Formula	Space group	Functional	Remark	Magnetic moment per formula unit [μB]
Fe3AlN4	P-43m	r2SCAN	-	0.00
chromite (Cr₂FeO₄)	-	HSE06	in its own antiferromagnetic order	0.00
ReHfP	P6̄2m	r2SCAN	-	0.00
CuFeO2	I-42d	r2SCAN+U	-	0.00
α-VNaO₃	-	r2SCAN+U	-	0.00
CuTi₄C₃	P6₃/mmc	r2SCAN	the magnetic order is undecided	0.5
Ti₂Si₃As	Cmcm	r2SCAN	-	0.00
Cs2RuCl6	Fm-3m	PBEsol	other calculations of this phase find no net moment	2.00
RhNi₃₆Zn₃O₄₀	P1̄	r2SCANh	the magnetic order is undecided	7.00
PaLi₂I₆	P3̄1c	r2SCAN+rVV10	the magnetic order is undecided	0.00
Al₂BaSi₂	I4/mmm	r2SCAN	-	0.00
LaRaLiTe₃	Cmcm	PBE	-	0.00
Ge₂NbN₂	P6₃/mmc	r2SCAN	-	0.00
Fe₂LiCsO₄	P2₁	r2SCAN	-	0.00
NiLiI₄	P2/m	HSEsol	another spin order may be lower	1.03
NdLi₃OSe₂	P4/nmm	r2SCAN+rVV10	4f moments left out	0.00
KNa5As2	Immm	r2SCAN+rVV10	-	0.00
ReW₅TaSc₂	I4mm	r2SCAN	-	0.00
SrIrO3	R-3c	r2SCAN	-	1.0
MnSnS4	P2/m	r2SCAN+rVV10	-	0.00
MoZnO₄	P1̄	r2SCAN	-	0.00
Ta₄CuLu₁₁O₂₈	P1	r2SCANh	-	0.00
Pt₃Ni₄Co₂	C2/m	r2SCAN	-	8.32
CuSr₂TeO₆	I4/m	LDA	other calculations of this phase find no net moment	1.00